First-principles data

Crystal & Symmetry & System & measured & Method & Remark & Theoretical energy gap [eV] \\
\hline
Zn$_{3}$Au$_{12}$Cr & No. 123 & - & - & HSE06 & - & 0.00 \\
ThSe$_{2}$Cl$_{2}$ & No. 12 & +3% biaxial strain parallel to (001) & - & DD-r²SCANH & - & 2.65 \\
CoCu$_{2}$TeO$_{6}$ & No. 24 & - & - & HSE06 & - & 2.80 \\
MgNaRbO$_{2}$ & - & (001) film, slab thickness of about 9 Å, surface indexed in the ordered cell & - & rVV10 & - & 1.53 \\
IrNaF$_{6}$ & No. 148 & - & - & r2SCAN & - & 0.47 \\
ZrSnO4 & Cmmm & - & - & G0W0 with spin-orbit coupling & - & 4.37 \\
NiFeHf$_{4}$ & No. 97 & - & - & r2SCAN & - & 0.00 \\
ZnTa$_{5}$ & No. 189 & - & - & HSE06 & - & 0.00 \\
Au$_{2}$Y$_{2}$S$_{3}$O & No. 6 & - & - & HSE06 & - & 2.62 \\
MgRh2RuO6 & R3 & - & - & HSE06 & - & 1.64 \\
Al$_{2}$GaScN$_{4}$ & No. 65 & - & - & PBE0 & - & 4.21 \\
SnIn$_{3}$Ag$_{4}$ & No. 25 & - & - & r2SCAN & - & 0.00 \\
Ge$_{3}$SiTe$_{4}$ & No. 221 & - & - & r²SCAN+rVV10 & - & 0.00 \\
AgPd$_{2}$Hf & No. 139 & - & - & HISS & - & 0.00 \\
Sn$_{3}$CuNi$_{3}$ & No. 8 & - & - & PBEsol & - & 0.00 \\
Cs$_{2}$SiH$_{6}$ & No. 164 & - & - & HISS+SOC & - & 3.64 \\
manganese monouranate & No. 65 & - & - & r²SCAN+U & - & 0.89 \\
Hf6GaSb2 & P-62m & (10-10) surface, 13.0 Å film & - & HSE06 & - & 0.00 \\
InAsF$_{6}$ & No. 148 & - & - & HISS+SOC & - & 5.18 \\
Ga2OF4 & P21/c & - & - & HSE06 & - & 4.99 \\
ReTiCa$_{2}$O$_{6}$ & No. 14 & - & - & HSE06 & - & 1.43 \\
Lu$_{2}$O$_{4}$ & No. 12 & - & - & HSE06 & - & 5.93 \\
Ru$_{3}$Nb(100) surface & No. 139 & d$_{slab}$ = 3.8 Å & bulk Ru3Nb (phase not stated): band gap = 0 eV (a metal, no gap) & PBEsol & - & 0.00 \\
CdBa$_{3}$O$_{4}$ & No. 65 & - & - & SOGGA & - & 1.55 \\
C$_{3}$H$_{9}$ClN$_{2}$O$_{2}$ & No. 4 & - & - & HSE06 & - & 6.64 \\
CuO & P3m1 & - & - & HSE06 & doubtful: a missing or small moment may come from starting with too little spin, or none & 0.00 \\
W$_{2}$ZrHfC$_{2}$N$_{2}$ & No. 12 & - & - & HSE06 & - & 0.00 \\
dititanium carbide(10$\bar{1}$0) surface & No. 164 & d$_{slab}$ = 10.5 Å & - & r²SCAN+rVV10 & - & 0.00 \\
C$_{8}$H$_{13}$NO$_{2}$ & No. 4 & - & - & HSE06 & - & 5.15 \\
orthorhombic perovskite lanthanum yttriate & - & - & - & DD-RSH-CAM+SOC & - & 7.68 \\
Sc2Ni2Se7 & Fd-3m & - & - & PBEsol+DMFT & - & 0.00 \\
TiCs$_{4}$SiAs$_{4}$ & No. 23 & - & - & HSE06 & - & 1.27 \\